Simulation summary

PmS2 in P2_1/c, No. 14; r2SCAN; cell volume 259.9 Å³; number of atoms in the cell 12
Sc3Pb2 in R-3m, No. 166; PET-OMAD-S (machine-learned potential); cell volume (hexagonal axes, Z = 6) 774.5 Å³; volume per atom 25.82 Å³
FeCoPd2 in P3m1, No. 156; EAM (force field); unit-cell volume (Z = 1) 52.90 Å³
Cu2InBTe4 in I-4, No. 82; HSE06; cell volume V 416.6 Å³; number of atoms in the cell 16
Ca3NP in Pnma; PBE; volume of the conventional unit cell 423.4 Å³; number of atoms in the cell 20
hcp Sc; PBE; unit cell volume (2 atoms) 49.40 Å³
ordered Mg0.25Cd0.75Se in I-42m, No. 121; r2SCAN; unit cell volume 450.6 Å³; number of atoms in the cell 16
RbHf3ZrN5 in R3m; r2SCAN; volume of the conventional unit cell (hexagonal axes) 401.1 Å³; number of formula units Z 3; volume per atom 13.37 Å³
Ba2GaSe3 in P21; r²SCAN+rVV10; conventional cell volume (Z = 4) 733.9 Å³
CrMoF6 in R-3; r²SCAN+U; conventional cell volume (hexagonal axes, Z = 3) 308.6 Å³
RbNaTa2O6 in P4/mmm; SevenNet-l3i5+D3(BJ) (machine-learned potential); unit cell volume 128.6 Å³; number of atoms in the cell 10
rocksalt VN in Fm-3m, No. 225; PBE; cell volume (8 atoms) 69.72 Å³
Ti3IrPd2 in P4/mmm, No. 123; r2SCAN; conventional cell volume 91.86 Å³; number of formula units Z 1; volume per atom 15.31 Å³
Ca2VWO6 in P2_1/c, No. 14; r²SCAN+U; volume of the unit cell 233.2 Å³; number of atoms in the cell 20
Sc3As2 in R-3m, No. 166; HSE06; volume of the conventional unit cell (hexagonal axes, Z = 6) 672.2 Å³
NiAs-type TiTe in P6_3/mmc, No. 194; PBE; conventional cell volume (4 atoms) 84.98 Å³
KAgLa2Cd2F12 in P-6, No. 174; PBEsol; cell volume V 246.4 Å³; number of atoms in the cell 18; volume per atom 13.69 Å³
Sc3SiC in P4/mbm, No. 127; r2SCAN; conventional cell volume (10 atoms) 172.6 Å³; volume per atom 17.26 Å³
Li5InS4 in P2_1/m, No. 11; r²SCANh; unit cell volume (Z = 2) 355.6 Å³
MgHg2ZnTe4 in R3m, No. 160; r²SCAN+D3(BJ)-ATM; unit cell volume (hexagonal axes) 786.9 Å³; number of atoms in the cell 24
PtPd2Ga in Fmmm; PBEsol; cell volume 465.8 Å³; number of formula units Z 8
TiTa2NbO8 in C2/m, No. 12; PBE; cell volume 282.0 Å³; number of formula units Z 2
Li4HF3 in Pm-3m, No. 221; LDA; volume of the conventional unit cell 61.66 Å³; number of atoms in the cell 8
Si2GeC in P-4m2; PBE; volume of the conventional unit cell (4 atoms) 62.30 Å³; volume per atom 15.58 Å³
ScInAl2O6 in R3, No. 146; LAK; unit cell volume (hexagonal axes) 305.4 Å³; number of atoms in the cell 30; volume per atom 10.18 Å³
ZnSeO4·H2O in C2/c; r²SCAN+rVV10; conventional cell volume 376.6 Å³; number of formula units Z 4
Ta2SiGe3 in Cm; BEEF-vdW; volume of the unit cell 192.4 Å³; number of formula units Z 2
Y3Se4 in I4/mmm; r²SCAN+rVV10; unit cell volume 369.5 Å³; number of atoms in the cell 14
K2RbBiCl6 in Fm-3m; LAK; volume of the conventional unit cell (40 atoms) 1518 Å³
InAl5N5P in P3m1, No. 156; LDA; unit cell volume (12 atoms) 147.8 Å³
orthorhombic Ag2CrO4; rVV10; cell volume V 394.8 Å³; number of formula units Z 4
HfSiC2 in P6_3mc, No. 186; PET-OMAD-S (machine-learned potential); unit-cell volume 104.4 Å³; number of atoms in the cell 8